Calculated properties

According to r2SCAN+rVV10, LaMnC (P4/nmm) has a formation energy from the elements of -0.18 eV per atom.

At the r2SCAN meta-GGA level, NbRh3 (P63/mmc) shows a colour parameter L* of 83, a redness (a*) of -1, a CIE 1976 b* coordinate of -5 and a CIE 1976 a,b chroma of 5.

According to r2SCAN meta-GGA, NiRh3Al4 (P4/mmm) has a formation energy from the elements of -1.03 eV per atom.

At the r2SCAN+rVV10 level, CuAlTe2(001) deposited on Nb2Se9(001) shows a closest atomic contact across the interface of 2.42 Å and an interface dipole potential of 0.31 eV.

At the r2SCAN meta-GGA level, TaNb2Rh (P42/mmc) shows an unscreened Drude plasma energy of 3.83 eV, a lowest-energy plasmon of 10.46 eV, a quasi-static Q_LSPR (−ε1/ε2) at 633 nm of 0.12, a solar absorptance of an opaque sample of 33 %, a visible light transmittance of a 10 nm film of 11 % and a hyperbolic spectral bandwidth Δ(ħω) of 0.00 eV.

At the r2SCAN meta-GGA level, La2Pt6SnB (R-3m) shows a volume per atom of 19.4 Å³/atom.

According to vdW-DF2, C30H15IN9 (P1, No. 1) (pressure: 1 GPa) (remark: doubtful: the cell isn't fully relaxed) has a largest on-site spin moment of 0.062 μ_B.

According to HSE06 hybrid DFT, KCdBO3 (P63/mmc, No. 194) has a calculated minimum direct energy gap of 4.02 eV and a calculated Eg^SOC of 4.02 eV.